At the r²SCAN level, CeMg (P4/mmm) shows a maximum on-site magnetic moment of 1.22 Bohr magnetons and an absolute value of the spin polarization at E_F of 0.0 %. As measured, CeMg (CsCl type, Pm-3m) has an ordered moment of 1.85 μB (for Ce, 4.2 K).
According to r²SCAN, ReC (P-6m2) has a ρ_calc of 16.49 g/cc, an atomization energy per atom of 7.39 eV per atom and a total density of states (TDOS) at E_F of 0.362 per eV per atom.
According to r²SCAN+U, CdFe2O4 (R3m) has a formation energy from the elements of -1.5 eV per atom. In experiments on CdFe2O4 (Fd-3m), the formation enthalpy is -1069.8 kJ/mol.
According to PET-MAD, harmonic (on a structure that the potential relaxed and DFT didn't), RbNaZrF6 (P4/nmm) has a minimum optical mode frequency at Γ from a machine-learning force field (MLFF, imaginary modes negative) of 51 cm-1, a highest Γ-point phonon frequency without LO-TO splitting (machine-learning potential) of 593 cm-1, a lowest cell-doubling zone-boundary phonon frequency (MLIP, imaginary modes shown as negative) of 13 cm-1, a largest imaginary phonon frequency from a machine-learning potential (given as negative, 0 if none) of 0 cm-1, a highest phonon wavenumber calculated with a machine-learning force field of 636 cm-1 and a first moment of the normalised phonon DOS from a machine-learned potential of 228 cm-1.